## Nb3Mo2CrC6 (C2/m)
PET-OMat-S (machine-learned potential) results
unit cell volume: 261.0 Å³
number of atoms in the cell: 24

## orthorhombic Pb$_2$FeWO$_6$ (Pnma)
r2SCAN+U+rVV10 results
unit cell volume: 529.2 Å³
number of atoms in the cell: 40

## cubic BeO$_2$ (Pa$\bar{3}$)
DFT-PBEsol results
unit cell volume: 78.00 Å³
number of formula units Z: 4

## rhombohedral Ir$_2$Pt$_5$Ge$_3$Si$_5$ (R3m)
DFT-PBEsol results
unit cell volume (hexagonal axes): 756.2 Å³
number of atoms in the cell: 45
volume per atom: 16.80 Å³

## orthorhombic CsSmCdSe$_3$ (Cmcm)
rev-vdW-DF2 results
unit cell volume (24 atoms): 764.6 Å³

## rhombohedral Hf$_4$ZnN$_2$ (R$\bar{3}$m)
r2SCAN+rVV10 results
unit cell volume (hexagonal axes, Z = 3): 321.1 Å³

## tetragonal BaFe$_2$C$_2$ (I4/mmm)
AM05 results
unit cell volume (10 atoms): 135.1 Å³

## tetragonal Zr$_2$Au (I4/mmm)
DFT-r2SCAN results
unit cell volume (Z = 2): 126.8 Å³
volume per atom: 21.14 Å³

## cubic WCo$_7$ (Fm$\bar{3}$m)
DFT-PBEsol results
unit cell volume: 347.7 Å³
number of atoms in the cell: 32

## tetragonal LuScV$_2$O$_8$ (I$\bar{4}$)
DFT-HSE06 results
unit cell volume: 262.7 Å³
number of formula units Z: 2

## monoclinic Rb$_2$ThUS$_6$ (P2$_1$/c)
r2SCAN+rVV10 results
unit cell volume: 578.8 Å³
number of formula units Z: 2

## cubic Ba$_2$ZrPbO$_6$ (Fm$\bar{3}$m)
SevenNet-l3i5 (machine-learned potential) results
unit cell volume: 635.8 Å³
number of formula units Z: 4

## Hf5Ti3C2N4 (P1)
PET-OMAD-S (machine-learned potential) results
unit cell volume: 173.1 Å³
number of formula units Z: 1

## tetragonal Hf$_2$Sb (I4/mmm)
DFT-r2SCAN results
unit cell volume (6 atoms): 130.0 Å³

## orthorhombic RbY(TeO$_3$)$_2$ (Pnma)
BEEF-vdW results
unit cell volume: 792.8 Å³
number of formula units Z: 4

## monoclinic MgCd$_3$Zn$_4$O$_8$ (Cm)
MACE-MPA-0 (machine-learned potential) results
unit cell volume: 445.7 Å³
number of formula units Z: 2

## trigonal Ta$_5$MoN$_6$ (P$\bar{3}$1m)
DFT-PBE results
unit cell volume: 129.4 Å³
number of atoms in the cell: 12

## Cs2Np2Se5 (Cmce)
r2SCAN+rVV10 results
unit cell volume: 1104 Å³
number of atoms in the cell: 36

## orthorhombic WSnS$_4$ (Cmmm)
PET-OMat-S (machine-learned potential) results
remark: doubtful: it relaxed to a cell whose proportions differ from the given one's by over 8%
unit cell volume (12 atoms): 265.6 Å³
volume per atom: 22.13 Å³

## rhombohedral ordered Hf$_{0.2}$Zr$_{0.4}$Ti$_{0.4}$N (R3m)
DFT-PBEsol results
unit cell volume (hexagonal axes): 322.2 Å³
number of atoms in the cell: 30

## cubic LaIn$_3$ (Pm$\bar{3}$m)
DFT-PBEsol results
unit cell volume: 104.2 Å³
number of atoms in the cell: 4

## stannite Cu$_2$ZnGeSe$_4$ (I$\bar{4}$2m)
r2SCAN-L results
unit cell volume (16 atoms): 353.6 Å³
volume per atom: 22.10 Å³

## Mg2FeIr4Ge3 (P-4m2)
PET-OMat-S (machine-learned potential) results
unit cell volume: 171.0 Å³
number of atoms in the cell: 10

## tetragonal NiAg$_3$ (P4/mmm)
WC results
unit cell volume (Z = 1): 60.05 Å³
volume per atom: 15.01 Å³